Calculated properties

Crystal, Space group, Case, Functional, Result
ScNbAs2, R3m, -, r2SCAN meta-GGA, E above hull 76 meV atom⁻¹; E_coh per atom 5.17 eV/atom; DOS at E_F 0.04 per eV per atom; γ_bare 0.36 mJ/(mol K²); calculated density 6.28 g cm⁻³
CuLa6Se5, "C2/m, monoclinic", -, r²SCAN+rVV10, E above hull 20 meV atom⁻¹; E_coh per atom 5.48 eV/atom; DOS at E_F 0.56 per eV per atom; γ_bare 16.0 mJ/(mol K²); calculated density 6.35 g cm⁻³
Mg2Te2O7, Cm, -, r2SCAN meta-GGA, entropy of lattice vibrations at 50 K 16 J/(mol K); entropy of lattice vibrations at 100 K 56 J/(mol K); entropy of lattice vibrations at 200 K 140 J/(mol K); entropy of lattice vibrations at 298 K 212 J/(mol K); entropy of lattice vibrations at 600 K 374 J/(mol K); entropy of lattice vibrations at 1000 K 506 J/(mol K)
BaPtSn3, I4mm, -, r2SCAN meta-GGA, molar heat capacity at constant volume at 50 K 65.5 J/(mol K); molar heat capacity at constant volume at 100 K 102.5 J/(mol K); molar heat capacity at constant volume at 200 K 118.5 J/(mol K); molar heat capacity at constant volume at 298 K 122.0 J/(mol K); molar heat capacity at constant volume at 600 K 124.0 J/(mol K); molar heat capacity at constant volume at 1000 K 124.5 J/(mol K)
La3Ni2Si3, "Cmcm, orthorhombic", -, r2SCAN meta-GGA, E above hull 33 meV atom⁻¹; E_coh per atom 5.13 eV/atom; DOS at E_F 0.53 per eV per atom; γ_bare 10.08 mJ/(mol K²); calculated density 5.86 g cm⁻³
Ga4HfMn2, "I4/mmm, tetragonal", -, r2SCAN meta-GGA, E above hull 55 meV atom⁻¹; E_coh per atom 3.75 eV/atom; DOS at E_F 0.37 per eV per atom; γ_bare 6.02 mJ/(mol K²); calculated density 8.79 g cm⁻³; E_form (SOC) -0.294 eV/atom
YScIn6, P4/mmm, -, r2SCAN meta-GGA, E above hull 2 meV atom⁻¹; E_coh per atom 3.28 eV/atom; DOS at E_F 0.49 per eV per atom; γ_bare 9.12 mJ/(mol K²); calculated density 7.22 g cm⁻³
CrFSb2, "I4/mmm, tetragonal", -, r2SCAN meta-GGA, E above hull 594 meV atom⁻¹; E_coh per atom 2.85 eV/atom; DOS at E_F 0.22 per eV per atom; γ_bare 2.04 mJ/(mol K²); calculated density 7.15 g cm⁻³; E_form (SOC) -0.491 eV/atom
AsNb2Ti, "I-4, tetragonal", -, r2SCAN meta-GGA, E above hull 28 meV atom⁻¹; E_coh per atom 5.68 eV/atom; DOS at E_F 0.68 per eV per atom; γ_bare 6.44 mJ/(mol K²); calculated density 7.53 g cm⁻³
V5MnFe6, Cmmm, -, r2SCAN meta-GGA, E above hull 69 meV atom⁻¹; E_coh per atom 4.62 eV/atom; DOS at E_F 0.70 per eV per atom; γ_bare 19.7 mJ/(mol K²); calculated density 7.11 g cm⁻³
La2Pt4Al5, Fmmm, -, r2SCAN meta-GGA, E above hull 84 meV atom⁻¹; E_coh per atom 5.49 eV/atom; DOS at E_F 0.34 per eV per atom; γ_bare 8.7 mJ/(mol K²); calculated density 9.28 g cm⁻³; E_form (SOC) -1.061 eV/atom
Mn6NiRh5, "Immm, orthorhombic", -, r2SCAN meta-GGA, E above hull 0.0 meV atom⁻¹; E_coh per atom 4.68 eV/atom; DOS at E_F 0.60 per eV per atom; γ_bare 16.8 mJ/(mol K²); calculated density 9.16 g cm⁻³
Co2Ti3Ge4, C2/m, -, PBEsol+DMFT, γ_el 14.328 mJ/(mol K²)
TaTiMn4Al2, P4/mmm, -, PBEsol+DMFT, γ_el 76.488 mJ/(mol K²)
Rh2SrYZn, "Imm2, orthorhombic", -, r2SCAN meta-GGA, E above hull 63 meV atom⁻¹; E_coh per atom 4.20 eV/atom; DOS at E_F 0.43 per eV per atom; γ_bare 5.10 mJ/(mol K²); calculated density 7.09 g cm⁻³
Ba3Zn11, Immm, -, r2SCAN meta-GGA, E above hull 62 meV atom⁻¹; E_coh per atom 1.78 eV/atom; DOS at E_F 0.49 per eV per atom; γ_bare 16.2 mJ/(mol K²); calculated density 5.95 g cm⁻³
MoRh3Zn2, P4/mmm, -, r2SCAN meta-GGA, E above hull 25 meV atom⁻¹; E_coh per atom 4.51 eV/atom; DOS at E_F 0.60 per eV per atom; γ_bare 8.52 mJ/(mol K²); calculated density 10.81 g cm⁻³
IrPdPt3, "P-1, triclinic", -, r2SCAN meta-GGA, E above hull 49 meV atom⁻¹; E_coh per atom 5.63 eV/atom; DOS at E_F 1.52 per eV per atom; γ_bare 17.95 mJ/(mol K²); calculated density 19.62 g cm⁻³; E_form (SOC) 0.021 eV/atom
Ni7Si, "Fm-3m, cubic", +2.4% uniaxial deformation along [111], PBEsol+DMFT, γ_el 67.448 mJ/(mol K²)
ErNiSi3, "Cmmm, orthorhombic", -, r2SCAN meta-GGA, E above hull 0.0 meV atom⁻¹; DOS at E_F 0.24 per eV per atom; γ_bare 2.80 mJ/(mol K²); calculated density 6.47 g cm⁻³
Al2NiPt6, "Fmmm, orthorhombic", -, r2SCAN meta-GGA, E above hull 5 meV atom⁻¹; E_coh per atom 5.76 eV/atom; DOS at E_F 0.55 per eV per atom; γ_bare 11.70 mJ/(mol K²); calculated density 16.62 g cm⁻³; E_form (SOC) -0.632 eV/atom
AlCo3Mn5Nb3, "P3m1, trigonal", -, r2SCAN meta-GGA, E above hull 151 meV atom⁻¹; E_coh per atom 4.53 eV/atom; DOS at E_F 0.70 per eV per atom; γ_bare 19.7 mJ/(mol K²); calculated density 7.91 g cm⁻³
As3La2MnPd4, "P-4m2, tetragonal", -, r2SCAN meta-GGA, E above hull 87 meV atom⁻¹; E_coh per atom 4.56 eV/atom; DOS at E_F 0.44 per eV per atom; γ_bare 10.3 mJ/(mol K²); calculated density 8.32 g cm⁻³
Ni6PdPt5, "Immm, orthorhombic", -, r2SCAN meta-GGA, E above hull 10 meV atom⁻¹; E_coh per atom 5.14 eV/atom; DOS at E_F 1.06 per eV per atom; γ_bare 29.9 mJ/(mol K²); calculated density 15.17 g cm⁻³; E_form (SOC) -0.099 eV/atom